r²SCAN run on tetragonal MgN2Sn (space group I-42d) finished: highest polar LO phonon frequency = 707 1/cm
r²SCAN run on Sc3Ni4Al2 (space group C2/m) finished: mean Bader charge on scandium atoms = 1.52 e, mean Bader charge on nickel atoms = -1.76 e, mean Bader charge on aluminum atoms = 1.25 e
DD-RSH-CAM run on emplectite (BiCuS2), vacancy on the S sublattice (V_{S}), 4c (0.38, 0.25, 0.68) (remark: further charges may be stable) finished: trap level Et − Ev (2+/0) = 0.57 eV, trap depth Ec − Et (2+/0) = 0.90 eV
r2SCAN+rVV10 run on orthorhombic BaLaNiS3 (space group Cmcm) finished: K0 = 53 GPa
r2SCAN+rVV10 with HSE06 band edges run on barium triselenide (100)/tungsten diselenide (0001) heterostructure finished: Ev(BaSe3) - Ev(WSe2) = -0.69 eV, Ec(BaSe3) - Ec(WSe2) = -0.25 eV
r2SCAN+U shifted to the HSE06 gap run on rhombohedral B4LaMo3O12 (space group R32) finished: threshold energy for direct absorption of 1 per micrometer = 4.15 eV, calculated optical absorption onset relative to Eg = 0.19 eV, threshold energy for direct absorption of 10 per micrometer = 4.90 eV, direct absorption coefficient at 589 nm = 0.00 per μm, ideal PCE at 0.5 μm absorber thickness (direct transitions only) = 0.0 %
r²SCAN run on trigonal Cu2GaO4Ru (space group P-3m1) finished: electric field gradient Vzz at Cu = -8.07 ×10²¹ V/m², Cu quadrupolar asymmetry parameter ηQ = 0.01, magnitude of the Cu quadrupole coupling constant = 43.0 MHz, frequency of the uppermost Cu NQR line = 21.5 MHz, electric field gradient Vzz at Ga = 3.93 ×10²¹ V/m², Ga quadrupolar asymmetry parameter ηQ = 0.70
HSEsol run on CrB-type ScSi, external pressure of 2.5 GPa finished: calculated band gap = 0.00 eV; vs experimental value: ScSi (Cmcm) at ambient pressure: band gap = 0 eV (metallic, no gap)
PET-MAD-S 1.6 (machine-learned potential) run on rhombohedral BiI6K2Li (space group R3) finished: average volume per atom = 42.5 Å^3/atom
HSE06 run on tetragonal AgCd2InS4 (space group I-42m) finished: calculated smallest direct gap = 1.771 eV
r²SCAN run on InV3O9 (space group C2/c) finished: hole effective mass at 20 degrees from the direction perpendicular to the bc plane = 6.4 m₀, hole eff. mass (20° from c) = 15 m₀, b-axis hole effective mass = 22 m₀
r2SCAN+D3(BJ) run on monoclinic C14H10N4S4 (space group C2/m) finished: length of lattice vector a = 27.41 Å, b-axis lattice constant = 3.254 Å, c-axis lattice parameter = 7.934 Å, mass density = 1.729 g/cm³, average nearest-neighbor distance = 1.203 Å, conventional unit-cell parameter β = 100.2 °
r²SCAN run on orthorhombic PbSr2 (space group Pnma) finished: εs = 25.3
r2SCAN+rVV10 with HSE06 band edges run on ZB InP, Cr in an interstitial position (Cr_{i}), under the most favorable growth conditions for the defect (remark: further charges may be stable) finished: E_form (EF at midgap) = 1.57 eV
r²SCAN run on La2SbSe (space group Fd-3m), +2.4% biaxial strain in the (001) plane, other dimensions held finished: average nearest-neighbor distance = 3.146 Å, shortest center-to-vertex distance in the Se coordination polyhedron = 3.123 Å, longest Se bond length in the first coordination shell = 3.214 Å
HSE06 run on CuBC4N4 (space group P-43m), -2.4% biaxial strain in the (001) plane, other dimensions held finished: calculated band gap = 4.90 eV
r2SCAN+U run on rhombohedral Cl2Ni7O18Te6 (space group R-3) finished: largest sphere-integrated spin magnetic moment = 1.70 μB
PBEsol run on Ga2AlPAs2 (space group Cm) finished: lowest Γ-point phonon frequency excluding acoustic modes (imaginary reported as negative) = 82.13 1/cm, mean phonon thermal conductivity κph at a temperature of 300 K = 29.38 W/m·K, isotropic average of the lattice thermal conductivity tensor at 300 K in the absence of isotopic disorder = 29.82 W/m·K
HSE06 run on diamond-cubic Ge (space group Fd-3m), Bi on Ge's site next to interstitial O finished: net spin magnetic moment ms at defect charge +1 = 0 μB
vdW-DF-C09 run on orthorhombic Al2B2Co3(100) (space group Cmmm), 4.4 Å thick (remark: doubtful: it includes the strain energy of another functional's geometry) finished: surface energy = 3.32 J/m^2
r2SCAN+SOC run on Mg(BF4)2 (space group C2/c) finished: Eg (r2SCAN+SOC) = 9.22 eV
r2SCAN+rVV10 run on cubic AlCoMn2 (space group F-43m), (110) biaxial strain, ε = -1.5% (remark: doubtful: the run may have ended in a false, metastable or unconverged electronic or spin state) finished: magnetization M = 2.00 μB per atom; vs experimental value: unstrained AlCoMn2 (inverse Heusler, F-43m): saturation moment per atom = 0.5 μB
r2SCAN+rVV10 run on monoclinic InTe3YZn (space group P21/m) finished: energy above the convex hull = 59 meV atom⁻¹, atomization energy per atom = 3.59 eV atom⁻¹, mass density = 5.60 g/cm³, E_form (SOC) = -0.885 eV atom⁻¹
PBEsol run on monoclinic As2BIn4PSb2 (space group Cm), (001) biaxial strain, ε = -2.4% finished: average volume per atom = 25.6 Å^3/atom
r2SCAN+U run on cubic MoNbO6Sr2 (space group Fm-3m) finished: electron effective mass m* = 0.67 m₀
r²SCAN run on PtCu2 (space group P-3m1) finished: ΔEf = -0.12 eV atom⁻¹
r²SCAN run on tetragonal Ba2CaPtSr (space group P4/mmm) finished: average QTAIM atomic volume of Ba = 38.7 Å³, average QTAIM atomic volume of Sr = 31.5 Å³, average QTAIM atomic volume of Ca = 82.3 Å³, average QTAIM atomic volume of Pt = 45.9 Å³
r²SCAN run on hexagonal C3InTa4 (space group P63/mmc) finished: CIE 1976 lightness = 81, CIELAB red-green coordinate a* = -4, b* coordinate in CIELAB colour space = 1, CIE 1976 a,b chroma = 4
r2SCAN+U run on MnFe3(PO4)4 (space group Pmn21) finished: P–O nearest-neighbor distance = 1.51 Å, Mn–O nearest-neighbor distance = 1.86 Å, Fe–O nearest-neighbor distance = 1.92 Å
r2SCAN+DMFT at 600 K with a fixed double counting, paramagnetic run on cubic Fe4Nb3Sb4Zr (space group P-43m), double counting: fixed, bands: r2scan, kelvin: 600 finished: DMFT spectral gap in the paramagnetic state = 0.0 eV, ratio of the DMFT effective mass to the band mass = 1.37, Sommerfeld coefficient γ per formula unit from DMFT = 21.1 mJ/(mol K²), maximum persistent local magnetic moment along one axis in the paramagnetic state (DMFT) = 0.28 μB, maximum instantaneous local moment along a single axis (DMFT) = 1.69 μB
GW (G0W0 from r2SCAN) run on MgGa4As4Se (space group R3m), on the lattice of MgAl4As4Se finished: calculated band gap = 1.37 eV
r²SCAN run on orthorhombic Ca3In2Rh2 (space group Pbcm) finished: g(EF) = 0.52 per eV per atom